Computed values

Crystal & System & Functional & Remark & Thermoelectric power (TEP) at 900 K with doping of 1e+18 per cubic centimetre [μV K⁻¹] & Thermoelectric power (TEP) at 900 K with doping of 1e+19 per cubic centimetre [μV K⁻¹] & Thermoelectric power (TEP) at 900 K with doping of 1e+20 per cubic centimetre [μV K⁻¹] & Thermoelectric power (TEP) at 900 K with doping of 1e+21 per cubic centimetre [μV K⁻¹] \\
\hline
triclinic Sr$_{2}$V$_{2}$O$_{7}$ & p-type transport & HSE06 + spin-orbit coupling & The holes are so heavy that they may hop rather than move in bands, which the calculation assumes & 854 & 656 & 458 & 259 \\